With r2SCAN, we obtain for Ba1 Zn3 in P63/mmc an imaginary dielectric function ε2 (interband only) at 0.5 eV of 38, an imaginary dielectric function ε2 (interband only) at 0.75 eV of 35, an imaginary dielectric function ε2 (interband only) at 1 eV of 31, an imaginary dielectric function ε2 (interband only) at 1.25 eV of 17, an imaginary dielectric function ε2 (interband only) at 1.5 eV of 12 and an imaginary dielectric function ε2 (interband only) at 2 eV of 19.
Calculations on Al1 Cu1 Nb1 Ni1 in F-43m with r2SCAN yield an absorption cross section per unit volume of a small sphere in water from 400 to 700 nm of 12 μm²/μm³ and an absorption cross section per unit volume of a small sphere in water from 700 to 1350 nm of 5.0 μm²/μm³.
Calculations on Ga6 La1 Zn1 in P4/mmm with r2SCAN yield a shear modulus of elasticity of 29.2 GPa, a Young's modulus of 77.3 GPa, a Poisson ratio of 0.32, a crystal density of 6.65 g/cc, an incompressibility K of 72.0 GPa and a universal anisotropy factor AU of 4.7.
With r2SCAN+rVV10, we obtain for the Ba2 S8 Zr3(42-1) surface in C2/m a specific surface energy of 0.57 J m⁻².
Calculations on 75SnO2-25Al2O3 glass (mol%) with r2SCAN+rVV10 (remark: a learned potential made the glass) yield a mean Born charge of Al of 2.96 e, a mean Born charge of O of -2.01 e and a mean Born charge of Sn of 4.05 e.
With r2SCAN, we obtain for huntite-type GdCr3(BO3)4 a crystal density of 4.67 g/cc, a decomposition energy ΔEd (compound minus competing phases) of 7 meV atom⁻¹ and an E_coh per atom of 6.38 eV per atom.
With r2SCAN+rVV10, we obtain for Ag3SnTe4 in I-42m a λ_dip (reflectance) of 560 nm and a reflectivity at the dip of 19 %.
Calculations on MgEr on top of zinc oxide (000-1) with r2SCAN yield an interfacial energy σ of -9.04 J m⁻².